Calculated properties

MgAl2Se4 (R-3m), CB electrons | r2SCAN + spin-orbit coupling | Seebeck coefficient at 900 K (doping 1e+18 per cm³): -572 μV/K | Seebeck coefficient at 900 K (doping 1e+19 per cm³): -385 μV/K | Seebeck coefficient at 900 K (doping 1e+20 per cm³): -248 μV/K | Seebeck coefficient at 900 K (doping 1e+21 per cm³): -132 μV/K
ordered Ba0.5Ca0.5As (P-62m), hole transport | r2SCAN + spin-orbit coupling (remark: The undoped crystal's own electrons and holes change the coefficient by 10 μV/K or more up to 10¹⁹ per cm³ at 300 K, up to 10²⁰ at 600 K and up to 10²⁰ at 900 K, and the second set's often at heavier doping and lower temperature too. Those values, of which some even have their sign reversed, hang on the gap, and on giving electrons and holes the same relaxation time. r2SCAN usually makes a gap too narrow. HSE06 gives these bands a gap of 0.46 eV) | Seebeck coefficient at 900 K (doping 1e+18 per cm³): -169 μV/K | Seebeck coefficient at 900 K (doping 1e+19 per cm³): -156 μV/K | Seebeck coefficient at 900 K (doping 1e+20 per cm³): 13 μV/K | Seebeck coefficient at 900 K (doping 1e+21 per cm³): 102 μV/K
CuIn4SbS8 (R3m), hole transport | HSE06 + spin-orbit coupling | Seebeck coefficient at 900 K (doping 1e+18 per cm³): -119 μV/K | Seebeck coefficient at 900 K (doping 1e+19 per cm³): -25 μV/K | Seebeck coefficient at 900 K (doping 1e+20 per cm³): 294 μV/K | Seebeck coefficient at 900 K (doping 1e+21 per cm³): 126 μV/K
Al2SbP (I-42d), holes | HSE06 + spin-orbit coupling | Seebeck coefficient at 900 K (doping 1e+18 per cm³): 692 μV/K | Seebeck coefficient at 900 K (doping 1e+19 per cm³): 494 μV/K | Seebeck coefficient at 900 K (doping 1e+20 per cm³): 303 μV/K | Seebeck coefficient at 900 K (doping 1e+21 per cm³): 138 μV/K
Ba2SrTe3 (P-3m1), CB electrons | r2SCAN + spin-orbit coupling | Seebeck coefficient at 900 K (doping 1e+18 per cm³): -630 μV/K | Seebeck coefficient at 900 K (doping 1e+19 per cm³): -432 μV/K | Seebeck coefficient at 900 K (doping 1e+20 per cm³): -239 μV/K | Seebeck coefficient at 900 K (doping 1e+21 per cm³): -78 μV/K
SrSb2F12 (P-1), hole transport | r2SCAN + spin-orbit coupling (remark: The holes are so heavy that they may hop rather than move in bands, which the calculation assumes) | Seebeck coefficient at 900 K (doping 1e+18 per cm³): 923 μV/K | Seebeck coefficient at 900 K (doping 1e+19 per cm³): 724 μV/K | Seebeck coefficient at 900 K (doping 1e+20 per cm³): 526 μV/K | Seebeck coefficient at 900 K (doping 1e+21 per cm³): 328 μV/K
TaPtAl (F-43m), holes | HSE06 + spin-orbit coupling | Seebeck coefficient at 900 K (doping 1e+18 per cm³): 664 μV/K | Seebeck coefficient at 900 K (doping 1e+19 per cm³): 512 μV/K | Seebeck coefficient at 900 K (doping 1e+20 per cm³): 315 μV/K | Seebeck coefficient at 900 K (doping 1e+21 per cm³): 133 μV/K
Mg6SnO8 (Fm-3m), hole transport | r2SCAN + spin-orbit coupling | Seebeck coefficient at 900 K (doping 1e+18 per cm³): 841 μV/K | Seebeck coefficient at 900 K (doping 1e+19 per cm³): 642 μV/K | Seebeck coefficient at 900 K (doping 1e+20 per cm³): 444 μV/K | Seebeck coefficient at 900 K (doping 1e+21 per cm³): 246 μV/K
Sr2NbO3N (Cmcm), CB electrons | r2SCAN + spin-orbit coupling (remark: The undoped crystal's own electrons and holes change the coefficient by 10 μV/K or more up to 10¹⁸ per cm³ at 900 K, and the second set's often at heavier doping and lower temperature too. Those values hang on the gap, and on giving electrons and holes the same relaxation time. r2SCAN usually makes a gap too narrow. HSE06 gives these bands a gap of 1.52 eV) | Seebeck coefficient at 900 K (doping 1e+18 per cm³): -512 μV/K | Seebeck coefficient at 900 K (doping 1e+19 per cm³): -375 μV/K | Seebeck coefficient at 900 K (doping 1e+20 per cm³): -179 μV/K
In7GeIrO8 (F-43m), hole transport | HSE06 + spin-orbit coupling | Seebeck coefficient at 900 K (doping 1e+18 per cm³): 690 μV/K | Seebeck coefficient at 900 K (doping 1e+19 per cm³): 619 μV/K | Seebeck coefficient at 900 K (doping 1e+20 per cm³): 421 μV/K | Seebeck coefficient at 900 K (doping 1e+21 per cm³): 220 μV/K
RbLi2(NH2)3 (Cmcm), hole transport | r2SCAN + spin-orbit coupling | Seebeck coefficient at 900 K (doping 1e+18 per cm³): 758 μV/K | Seebeck coefficient at 900 K (doping 1e+19 per cm³): 559 μV/K | Seebeck coefficient at 900 K (doping 1e+20 per cm³): 361 μV/K | Seebeck coefficient at 900 K (doping 1e+21 per cm³): 164 μV/K
Ag2ZnSiO4 (I-4), holes | r2SCAN + spin-orbit coupling (remark: The undoped crystal's own electrons and holes change the coefficient by 10 μV/K or more up to 10¹⁸ per cm³ at 600 K and up to 10¹⁹ at 900 K, and the second set's often at heavier doping and lower temperature too. Those values, of which some even have their sign reversed, hang on the gap, and on giving electrons and holes the same relaxation time. r2SCAN usually makes a gap too narrow. HSE06 gives these bands a gap of 2.06 eV) | Seebeck coefficient at 900 K (doping 1e+18 per cm³): -358 μV/K | Seebeck coefficient at 900 K (doping 1e+19 per cm³): 374 μV/K | Seebeck coefficient at 900 K (doping 1e+20 per cm³): 470 μV/K | Seebeck coefficient at 900 K (doping 1e+21 per cm³): 276 μV/K
TeO2 (tellurium dioxide) (Pmc21), CB electrons | HSE06 + spin-orbit coupling | Seebeck coefficient at 900 K (doping 1e+18 per cm³): -750 μV/K | Seebeck coefficient at 900 K (doping 1e+19 per cm³): -552 μV/K | Seebeck coefficient at 900 K (doping 1e+20 per cm³): -355 μV/K | Seebeck coefficient at 900 K (doping 1e+21 per cm³): -170 μV/K
LaAlH6 (R-3m), hole transport | r2SCAN + spin-orbit coupling | Seebeck coefficient at 900 K (doping 1e+18 per cm³): 760 μV/K | Seebeck coefficient at 900 K (doping 1e+19 per cm³): 562 μV/K | Seebeck coefficient at 900 K (doping 1e+20 per cm³): 365 μV/K | Seebeck coefficient at 900 K (doping 1e+21 per cm³): 185 μV/K
Pb2O3 (lead sesquioxide) (P21/c), hole transport | HSE06 + spin-orbit coupling | Seebeck coefficient at 900 K (doping 1e+18 per cm³): 758 μV/K | Seebeck coefficient at 900 K (doping 1e+19 per cm³): 560 μV/K | Seebeck coefficient at 900 K (doping 1e+20 per cm³): 362 μV/K | Seebeck coefficient at 900 K (doping 1e+21 per cm³): 167 μV/K
alpha-quartz silicon dioxide (P3221), hole transport | HSE06 + spin-orbit coupling | Seebeck coefficient at 900 K (doping 1e+18 per cm³): 879 μV/K | Seebeck coefficient at 900 K (doping 1e+19 per cm³): 681 μV/K | Seebeck coefficient at 900 K (doping 1e+20 per cm³): 482 μV/K | Seebeck coefficient at 900 K (doping 1e+21 per cm³): 283 μV/K
defect chalcopyrite CdIn2Te4 (I-4), holes | r2SCAN + spin-orbit coupling | Seebeck coefficient at 900 K (doping 1e+18 per cm³): 631 μV/K | Seebeck coefficient at 900 K (doping 1e+19 per cm³): 438 μV/K | Seebeck coefficient at 900 K (doping 1e+20 per cm³): 251 μV/K | Seebeck coefficient at 900 K (doping 1e+21 per cm³): 97 μV/K
La3BiO3 (C2/m), holes | HSE06 + spin-orbit coupling | Seebeck coefficient at 900 K (doping 1e+18 per cm³): 520 μV/K | Seebeck coefficient at 900 K (doping 1e+19 per cm³): 449 μV/K | Seebeck coefficient at 900 K (doping 1e+20 per cm³): 259 μV/K | Seebeck coefficient at 900 K (doping 1e+21 per cm³): 76 μV/K
ReGaSi (P4/nmm), electrons | HSE06 + spin-orbit coupling | Seebeck coefficient at 900 K (doping 1e+18 per cm³): -61 μV/K | Seebeck coefficient at 900 K (doping 1e+19 per cm³): -419 μV/K | Seebeck coefficient at 900 K (doping 1e+20 per cm³): -301 μV/K | Seebeck coefficient at 900 K (doping 1e+21 per cm³): -130 μV/K
AgZnVO4 (I-4), hole transport | r2SCAN + spin-orbit coupling (remark: The holes are so heavy that they may hop rather than move in bands, which the calculation assumes) | Seebeck coefficient at 900 K (doping 1e+18 per cm³): 885 μV/K | Seebeck coefficient at 900 K (doping 1e+19 per cm³): 687 μV/K | Seebeck coefficient at 900 K (doping 1e+20 per cm³): 488 μV/K | Seebeck coefficient at 900 K (doping 1e+21 per cm³): 288 μV/K
CsK2Ho(PO4)2 (P-3m1), hole transport | HSE06 (remark: The holes are so heavy that they may hop rather than move in bands, which the calculation assumes) | Seebeck coefficient at 900 K (doping 1e+18 per cm³): 866 μV/K | Seebeck coefficient at 900 K (doping 1e+19 per cm³): 668 μV/K | Seebeck coefficient at 900 K (doping 1e+20 per cm³): 469 μV/K | Seebeck coefficient at 900 K (doping 1e+21 per cm³): 270 μV/K
AgCuIn2S4 (I-42m), electrons | r2SCAN + spin-orbit coupling (remark: The undoped crystal's own electrons and holes change the coefficient by 10 μV/K or more up to 10¹⁸ per cm³ at 600 K and up to 10¹⁹ at 900 K, and the second set's often at heavier doping and lower temperature too. Those values hang on the gap, and on giving electrons and holes the same relaxation time. r2SCAN usually makes a gap too narrow. HSE06 gives these bands a gap of 1.09 eV) | Seebeck coefficient at 900 K (doping 1e+18 per cm³): -139 μV/K | Seebeck coefficient at 900 K (doping 1e+19 per cm³): -154 μV/K | Seebeck coefficient at 900 K (doping 1e+20 per cm³): -78 μV/K
TlC4O2F2 (P-1), CB electrons | HSE06 + spin-orbit coupling | Seebeck coefficient at 900 K (doping 1e+18 per cm³): -641 μV/K | Seebeck coefficient at 900 K (doping 1e+19 per cm³): -443 μV/K | Seebeck coefficient at 900 K (doping 1e+20 per cm³): -248 μV/K | Seebeck coefficient at 900 K (doping 1e+21 per cm³): -69 μV/K
ordered Mg0.5Zn0.5S (Cm), CB electrons | HSE06 + spin-orbit coupling | Seebeck coefficient at 900 K (doping 1e+18 per cm³): -454 μV/K | Seebeck coefficient at 900 K (doping 1e+19 per cm³): -260 μV/K | Seebeck coefficient at 900 K (doping 1e+20 per cm³): -101 μV/K